Calculated properties

* ScRb2Si4O10F (I4/m, No. 87): r²SCAN highest phonon frequency ω_max 1181 1/cm, frequency of the highest longitudinal optical (LO) mode at the Γ point 1181 1/cm, average phonon frequency ⟨ω⟩ 454 1/cm, Debye temperature θ_D from the average phonon frequency 871 K, max. phononic bandgap width 209 1/cm, energy of zero-point lattice vibrations 84.5 meV/atom
* MnSrO2Br (Cmcm, No. 63): r²SCAN+U volume 19.6 Å³ per atom
* CaV0.25Al1.75O4 (Pnma, No. 62), random substitutional alloy: r²SCAN+U mean V–O NN distance 2.02 Å, mean Al–O NN distance 1.94 Å
* SnCaBa2Se4 (P2/m, No. 10), conduction electrons: HSE06 + spin-orbit coupling largest ratio of power factor to scattering time at 300 K with a thermopower of at least 100 μV/K in magnitude 12 ×10¹⁰ W/(m K² s)
* Pt3Al3Ti2 (R-3m, No. 166): AM05 (remark: doubtful: it includes the strain energy of another functional's geometry) ΔH_f -0.71 eV atom⁻¹
* C10H14Cl2N4OZn (P-1, No. 2): HSE06 calculated bandgap energy 4.76 eV
* DySCl (P21/c): r²SCAN sulfur electric field gradient (V_zz) 1.01 ×10²¹ V/m², quadrupole asymmetry parameter for sulfur 0.82, absolute value of eQV_zz/h at the sulfur nucleus 1.70 MHz, position of the highest-frequency peak in the sulfur NQR spectrum 0.942 MHz, chlorine electric field gradient (V_zz) -5.82 ×10²¹ V/m², quadrupole asymmetry parameter for chlorine 0.75
* C16H12O2 (P21): HSE06 calculated smallest valence-to-conduction band separation at the same k-point 3.40 eV, calculated band gap including spin-orbit coupling 3.36 eV